First-principles data

1. La<sub>6</sub>RuSi<sub>3</sub> in Immm, No. 71: DFT (r2SCAN) mean atomic volume 27.8 Å3/atom